Calculations on Cs2KInBr6 [#14] with r2SCAN+rVV10 yield an elastic constant (C44) of 4.6 GPa, an elastic constant (C55) of 4.7 GPa, an elastic constant (C66) of 10.9 GPa, an elastic constant (C15) of -0.5 GPa, an elastic constant (C25) of -1.1 GPa and an elastic constant (C35) of -0.6 GPa. With hybrid DFT (HSE06), we obtain for C18H14OS2 [P-1] a calculated least direct gap of 3.27 eV and a calculated band gap with spin-orbit coupling of 3.22 eV.